Calculated properties

Er2 Rb3 S6 Sm1 (C2/m); r²SCAN+rVV10 (remark: 4f levels left out); calculated E$_g$^dir 2.96 eV
MgHgO2 (R-3m); HSE; calculated E$_g$^dir 3.68 eV; bandgap calculated with spin–orbit coupling (SOC) 3.10 eV; calculated direct band gap with SOC 3.61 eV
Br1 I2 K1 Sn1 (P2$_1$/m); r²SCAN+rVV10; calculated E$_g$^dir 2.46 eV; bandgap calculated with spin–orbit coupling (SOC) 2.31 eV
ordered Sn$_{0.5}$Ge$_{0.5}$Se (P2$_1$/m); HSE; calculated E$_g$^dir 0.21 eV; bandgap calculated with spin–orbit coupling (SOC) 0.17 eV; calculated direct band gap with SOC 0.18 eV
Ce2 La1 Rb3 Se6 (C2/m); HSE; calculated E$_g$^dir 3.24 eV
K2Y4Cu4Se9 (C2/m); HSE; calculated E$_g$^dir 1.80 eV; bandgap calculated with spin–orbit coupling (SOC) 1.55 eV
Ag2SiS3 (P21/c); HSE; calculated E$_g$^dir 2.71 eV; bandgap calculated with spin–orbit coupling (SOC) 2.51 eV
O9 Sr1 V4 (P4/n); r²SCAN+U; calculated E$_g$^dir 2.34 eV
Mn3 O8 Pd1 (R$\bar{3}$m); HSE; calculated E$_g$^dir 3.09 eV
Hf1 O5 Y2 (Cmcm); HSE; calculated E$_g$^dir 5.94 eV
As3 K1 Mg3 O12 Pd1 (C2/c); HSE; calculated E$_g$^dir 3.25 eV; bandgap calculated with spin–orbit coupling (SOC) 3.20 eV
Cr$_3$O$_4$ (chromium(II,III) oxide) (I4$_1$/amd); r²SCANh; calculated E$_g$^dir 2.31 eV; density 5.07 g/cc; energy relative to competing phases 69 meV atom⁻¹